First-principles data

Within DFT-r2SCAN, the neutral point defect V_S (site 1 of 3) in Gd3CuSnS7 (P63, No. 173) (calculated in a cell of 24 atoms) is found to have a total magnetic moment per cell of 42 Bohr magnetons and a largest local spin magnetic moment μ_spin of 6.768 Bohr magnetons.
CaAu3Sn2 (C2/m) was studied in DFT-r2SCAN (remark: metallic, and in good metals electrons carry most of the heat), where its K/μ equals 4.77, its longitudinal sound velocity equals 3.04 km/s, its transverse acoustic velocity equals 1.23 km/s, its average sound speed v_avg equals 1.39 km/s, its Debye temperature equals 148 K and its κL,min equals 0.39 W m-1 K-1.
Within DFT-r2SCAN, InGaWO6 (P-31c, No. 163) (T = 600 K) is found to have a wavenumber below which vibrational modes carry 50% of the heat current of 56 1/cm and a wavenumber below which vibrational modes carry 90% of the heat current of 178 1/cm.
Within an estimate of Ce³⁺'s light (r2SCAN+U ΔSCF and a learned potential's force constants, scaled to measurement), LaMgAl11O19 (P63mc) is found to have an estimated Ce³⁺ 5d–4f photoluminescence (PL) energy of 3.98 eV.
PbMg3TeSSe2 (Cm, No. 8) was studied in WC, where its conduction-band effective mass equals 0.39 m_e.
LiBa2Fe2N3 (C2/c, No. 15) was studied in DFT-r2SCAN, where its minimum Fe–N interatomic distance equals 1.86 Å, its minimum Li–N interatomic distance equals 1.98 Å and its minimum Ba–N interatomic distance equals 2.72 Å.
Hg7Ag2 (P-31m, No. 162) was studied in DFT-r2SCAN, where its calculated VBM–CBM gap equals 0.00 eV.
Within r2SCAN with HSE06 band edges, Y on Ca's site in Ca4NiO6 (R-3c) (site 18e at 0.37 0 0.25, in equilibrium with the phases into which the crystal would decompose) (remark: further charges may be stable) is found to have a charge-state +1 formation energy (EF at the VB maximum) of -1.53 eV and a charge-state 0 formation energy (EF at the VB maximum) of 0.60 eV.
The point defect F_S in herzenbergite (SnS) (growth conditions giving the lowest defect formation energy) was studied in r2SCAN+rVV10 with HSE06 band edges (remark: further charges may be stable), where its formation energy (EF = Eg/2) equals 0.85 eV.
K3Ac3NpS8 (R-3m, No. 166) was studied in r2SCAN+rVV10, where its Np-site μ_spin magnitude (incl. SOC) equals 2.80 Bohr magnetons.
Na7CN2 (R-3m) was studied in r2SCAN, from the Fermi surface, where its mean plasma frequency equals 4.09 eV.
Within DFT-r2SCAN, NaCaBe2(BO3)2F (Cc, No. 9) is found to have a conduction-band effective mass of 0.58 m_e.